Calculated properties

Task: estimate the DFT (r2SCAN) result for VCoIrGa intermetallic in F-43m, no. 216.
Answer: hull distance 0.0 meV/atom, cohesive energy (E_coh) 5.32 eV per atom, electronic DOS g(EF) 0.15 per eV per atom, unenhanced Sommerfeld coefficient γ 1.44 mJ/(mol K²), ρ 11.84 g/cm3 and formation energy with SOC -0.471 eV per atom

Task: estimate the DFT (r2SCAN) result for RhPt2Al2 in Cmmm.
Answer: hull distance 43 meV/atom, cohesive energy (E_coh) 5.76 eV per atom, electronic DOS g(EF) 0.21 per eV per atom, unenhanced Sommerfeld coefficient γ 2.50 mJ/(mol K²), ρ 12.58 g/cm3 and formation energy with SOC -0.939 eV per atom

Q: What does DFT (r2SCAN) give for ZrCu2Ag in Fm-3m?
A: The hull distance is 83 meV/atom, the cohesive energy (E_coh) is 4.15 eV per atom, the electronic DOS g(EF) is 0.67 per eV per atom, the unenhanced Sommerfeld coefficient γ is 6.32 mJ/(mol K²) and the ρ is 8.77 g/cm3.

Q: What does DFT (r2SCAN) give for La2Pd4Cu3 intermetallic in Cmce, no. 64?
A: The hull distance is 59 meV/atom, the cohesive energy (E_coh) is 4.53 eV per atom, the electronic DOS g(EF) is 0.38 per eV per atom, the unenhanced Sommerfeld coefficient γ is 8.10 mJ/(mol K²) and the ρ is 9.19 g/cm3.

Task: estimate the DFT (r2SCAN) result for tungsten molybdenum carbide (WMoC2) in Pmm2, no. 25.
Answer: hull distance 1 meV/atom, cohesive energy (E_coh) 7.37 eV per atom, electronic DOS g(EF) 0.17 per eV per atom, unenhanced Sommerfeld coefficient γ 1.64 mJ/(mol K²), ρ 12.15 g/cm3 and formation energy with SOC -0.154 eV per atom

Task: estimate the r²SCAN+rVV10 result for Ba6Rh2IBr3 in C2/m, no. 12.
Answer: hull distance 5 meV/atom, cohesive energy (E_coh) 3.91 eV per atom, electronic DOS g(EF) 0.56 per eV per atom, unenhanced Sommerfeld coefficient γ 15.7 mJ/(mol K²), ρ 5.25 g/cm3 and formation energy with SOC -1.334 eV per atom

Q: What does DFT (r2SCAN) give for BaCu2Zn intermetallic in R3m, no. 160?
A: The hull distance is 22 meV/atom, the cohesive energy (E_coh) is 2.93 eV per atom, the electronic DOS g(EF) is 0.61 per eV per atom, the unenhanced Sommerfeld coefficient γ is 5.72 mJ/(mol K²) and the ρ is 6.11 g/cm3.

Q: What does DFT (r2SCAN) give for WNi4Pt in F-43m?
A: The hull distance is 22 meV/atom, the cohesive energy (E_coh) is 5.49 eV per atom, the electronic DOS g(EF) is 0.72 per eV per atom, the unenhanced Sommerfeld coefficient γ is 10.14 mJ/(mol K²), the ρ is 14.38 g/cm3 and the formation energy with SOC is -0.100 eV per atom.

Q: What does DFT (r2SCAN) give for titanium tantalum nitride (Ti3TaN) in Pm-3m, no. 221?
A: The hull distance is 77 meV/atom, the cohesive energy (E_coh) is 6.16 eV per atom, the electronic DOS g(EF) is 0.52 per eV per atom, the unenhanced Sommerfeld coefficient γ is 6.10 mJ/(mol K²), the ρ is 7.79 g/cm3 and the formation energy with SOC is -0.801 eV per atom.

Task: estimate the DFT (r2SCAN) result for vanadium ruthenium germanide (V3Ru4Ge) in R-3m, no. 166.
Answer: hull distance 2 meV/atom, cohesive energy (E_coh) 5.76 eV per atom, electronic DOS g(EF) 0.74 per eV per atom, unenhanced Sommerfeld coefficient γ 14.00 mJ/(mol K²) and ρ 9.79 g/cm3

Task: estimate the DFT (r2SCAN) result for Nb3Au intermetallic in Cmmm, no. 65.
Answer: hull distance 26 meV/atom, cohesive energy (E_coh) 5.79 eV per atom, electronic DOS g(EF) 0.71 per eV per atom, unenhanced Sommerfeld coefficient γ 6.72 mJ/(mol K²), ρ 11.15 g/cm3 and formation energy with SOC -0.126 eV per atom
When Nb3Au (A15, Pm-3n) is measured, the Sommerfeld coefficient is 22.84 mJ/(mol K²).

Task: estimate the DFT (r2SCAN) result for calcium gallium germanide (Ca4Ga2Ge5) in P2/m, no. 10.
Answer: hull distance 62 meV/atom, cohesive energy (E_coh) 3.60 eV per atom, electronic DOS g(EF) 0.23 per eV per atom, unenhanced Sommerfeld coefficient γ 5.9 mJ/(mol K²) and ρ 4.35 g/cm3

Q: What does DFT (r2SCAN) give for Ag4MgPd3O8 in C2/m?
A: The hull distance is 0.0 meV/atom, the cohesive energy (E_coh) is 3.74 eV per atom, the electronic DOS g(EF) is 0.27 per eV per atom, the unenhanced Sommerfeld coefficient γ is 10.2 mJ/(mol K²) and the ρ is 7.22 g/cm3.

Task: estimate the r²SCAN+rVV10 result for Y6Au2TeSe3 in C2/m, no. 12.
Answer: hull distance 40 meV/atom, cohesive energy (E_coh) 5.28 eV per atom, electronic DOS g(EF) 0.40 per eV per atom, unenhanced Sommerfeld coefficient γ 11.4 mJ/(mol K²), ρ 7.08 g/cm3 and formation energy with SOC -1.597 eV per atom

Q: What does DFT (r2SCAN) give for Mo2CuGa5 intermetallic in Cmmm, no. 65?
A: The hull distance is 72 meV/atom, the cohesive energy (E_coh) is 3.79 eV per atom, the electronic DOS g(EF) is 0.09 per eV per atom, the unenhanced Sommerfeld coefficient γ is 1.76 mJ/(mol K²) and the ρ is 8.67 g/cm3.

Task: estimate the DFT (r2SCAN) result for Ba2Mg3AlSn4 in P-4m2.
Answer: hull distance 37 meV/atom, cohesive energy (E_coh) 3.09 eV per atom, electronic DOS g(EF) 0.19 per eV per atom, unenhanced Sommerfeld coefficient γ 4.5 mJ/(mol K²), ρ 4.91 g/cm3 and formation energy with SOC -0.503 eV per atom

Q: What does DFT (r2SCAN) give for PdAu2Bi in P4/mmm?
A: The hull distance is 129 meV/atom, the cohesive energy (E_coh) is 3.33 eV per atom, the electronic DOS g(EF) is 0.36 per eV per atom, the unenhanced Sommerfeld coefficient γ is 3.36 mJ/(mol K²), the ρ is 14.94 g/cm3 and the formation energy with SOC is 0.030 eV per atom.

Q: What does DFT (r2SCAN) give for hafnium titanium phosphide (Hf2Ti3P2) in C2/m, no. 12?
A: The hull distance is 67 meV/atom, the cohesive energy (E_coh) is 5.78 eV per atom, the electronic DOS g(EF) is 0.65 per eV per atom, the unenhanced Sommerfeld coefficient γ is 10.78 mJ/(mol K²), the ρ is 8.08 g/cm3 and the formation energy with SOC is -0.991 eV per atom.

Task: estimate the DFT (r2SCAN) result for La2Au4Al3 intermetallic in Cmce, no. 64.
Answer: hull distance 116 meV/atom, cohesive energy (E_coh) 4.32 eV per atom, electronic DOS g(EF) 0.48 per eV per atom, unenhanced Sommerfeld coefficient γ 10.17 mJ/(mol K²), ρ 10.15 g/cm3 and formation energy with SOC -0.749 eV per atom

Q: What does DFT (r2SCAN) give for La2Ni2Zn intermetallic in Immm, no. 71?
A: The hull distance is 3 meV/atom, the cohesive energy (E_coh) is 4.05 eV per atom, the electronic DOS g(EF) is 0.77 per eV per atom, the unenhanced Sommerfeld coefficient γ is 9.10 mJ/(mol K²) and the ρ is 7.52 g/cm3.

Task: estimate the DFT (r2SCAN) result for YZnAl4 intermetallic in Cmcm, no. 63.
Answer: hull distance 95 meV/atom, cohesive energy (E_coh) 3.58 eV per atom, electronic DOS g(EF) 0.37 per eV per atom, unenhanced Sommerfeld coefficient γ 5.28 mJ/(mol K²) and ρ 3.97 g/cm3

Task: estimate the DFT (r2SCAN) result for titanium manganese silicide (Ti2MnSi2) in P4/mbm, no. 127.
Answer: hull distance 27 meV/atom, cohesive energy (E_coh) 5.08 eV per atom, electronic DOS g(EF) 0.49 per eV per atom, unenhanced Sommerfeld coefficient γ 5.75 mJ/(mol K²) and ρ 4.74 g/cm3

Task: estimate the DFT (r2SCAN) result for LaYAgAu intermetallic in Amm2, no. 38.
Answer: hull distance 31 meV/atom, cohesive energy (E_coh) 4.17 eV per atom, electronic DOS g(EF) 0.70 per eV per atom, unenhanced Sommerfeld coefficient γ 6.60 mJ/(mol K²), ρ 8.46 g/cm3 and formation energy with SOC -0.601 eV per atom

Q: What does DFT (r2SCAN) give for SrMg3Al8 intermetallic in P3m1, no. 156?
A: The hull distance is 58 meV/atom, the cohesive energy (E_coh) is 3.03 eV per atom, the electronic DOS g(EF) is 0.41 per eV per atom, the unenhanced Sommerfeld coefficient γ is 11.6 mJ/(mol K²) and the ρ is 2.64 g/cm3.

Task: estimate the DFT (r2SCAN) result for chromium rhodium arsenide (CrRh3As4) in Pm, no. 6.
Answer: hull distance 49 meV/atom, cohesive energy (E_coh) 4.37 eV per atom, electronic DOS g(EF) 0.40 per eV per atom, unenhanced Sommerfeld coefficient γ 7.60 mJ/(mol K²) and ρ 8.77 g/cm3

Q: What does DFT (r2SCAN) give for lanthanum iron silicide (LaFeSi2) in P-1, no. 2?
A: The hull distance is 14 meV/atom, the cohesive energy (E_coh) is 5.05 eV per atom, the electronic DOS g(EF) is 0.42 per eV per atom, the unenhanced Sommerfeld coefficient γ is 3.96 mJ/(mol K²) and the ρ is 5.63 g/cm3.

Task: estimate the DFT (r2SCAN) result for LaMgZn2Ga2 intermetallic in P-3m1, no. 164.
Answer: hull distance 26 meV/atom, cohesive energy (E_coh) 2.85 eV per atom, electronic DOS g(EF) 0.40 per eV per atom, unenhanced Sommerfeld coefficient γ 5.64 mJ/(mol K²) and ρ 6.03 g/cm3

Task: estimate the DFT (r2SCAN) result for Ru2WGa intermetallic in P4/mmm, no. 123.
Answer: hull distance 25 meV/atom, cohesive energy (E_coh) 6.06 eV per atom, electronic DOS g(EF) 0.56 per eV per atom, unenhanced Sommerfeld coefficient γ 5.28 mJ/(mol K²), ρ 13.46 g/cm3 and formation energy with SOC -0.203 eV per atom

Task: estimate the DFT (r2SCAN) result for Zr5Zn3 intermetallic in Cmmm, no. 65.
Answer: hull distance 89 meV/atom, cohesive energy (E_coh) 4.26 eV per atom, electronic DOS g(EF) 0.74 per eV per atom, unenhanced Sommerfeld coefficient γ 13.92 mJ/(mol K²) and ρ 6.89 g/cm3

Task: estimate the DFT (r2SCAN) result for NiAu2Sn4 in R-3m.
Answer: hull distance 61 meV/atom, cohesive energy (E_coh) 3.60 eV per atom, electronic DOS g(EF) 0.45 per eV per atom, unenhanced Sommerfeld coefficient γ 7.42 mJ/(mol K²), ρ 10.01 g/cm3 and formation energy with SOC -0.100 eV per atom

Task: estimate the DFT (r2SCAN) result for quasi-skutterudite Ca3Ir4Sn13.
Answer: hull distance 0.0 meV/atom, cohesive energy (E_coh) 4.30 eV per atom, electronic DOS g(EF) 0.49 per eV per atom, unenhanced Sommerfeld coefficient γ 23.0 mJ/(mol K²), ρ 8.68 g/cm3 and formation energy with SOC -0.430 eV per atom

Task: estimate the DFT (r2SCAN) result for HfTiRuIr in F-43m.
Answer: hull distance 99 meV/atom, cohesive energy (E_coh) 6.96 eV per atom, electronic DOS g(EF) 0.76 per eV per atom, unenhanced Sommerfeld coefficient γ 7.20 mJ/(mol K²), ρ 13.54 g/cm3 and formation energy with SOC -0.851 eV per atom